Simulation summary

formula, space group, system, theory, remark, net spin moment [μ_B/atom]
BaFeNiP2, I-4m2, -, r2SCAN meta-GGA, -, 0.0
PdAuBr₄, #2, -, r2SCAN+rVV10, -, 0.0
VCdBr₄, #12, -, TASK, -, 0.5
BiSbPo₂Te, #11, -, r2SCAN+rVV10, -, 0.0
Ce2PdGa10, I4/mmm, -, r2SCAN meta-GGA, -, 0.0
BaMn₂Fe₄O₁₁, #9, -, r2SCAN+U, -, 0.3
FeNi₃B₂, #42, -, optB88-vdW, not the ground state, 0.4
Pd₇Ge, #225, -, r2SCAN meta-GGA, -, 0.0
Rb₄LiCe₃S₈, #166, -, r2SCAN+rVV10, -, 0.1
Li₁₄Rh₃Be₂H₁₁, #107, -, r2SCAN meta-GGA, the magnetic order is undecided, 0.0
Tl₂Hg₃Te₄, #15, -, r2SCAN+rVV10, -, 0.0
Tl₂MnBr₅, #123, -, r2SCAN+U+rVV10, -, 0.5
K3USi2O8, P-3m1, -, r2SCAN+U, -, 0.1
VMo2TaSe8, P3m1, -1.5% uniaxial strain along [11-20], mBEEF, -, 0.1
Co23Rh24AuAs24, Pm, -, r2SCAN meta-GGA, the magnetic order is undecided, 0.3
L11 PtCu, -, -, r2SCAN meta-GGA, -, 0.0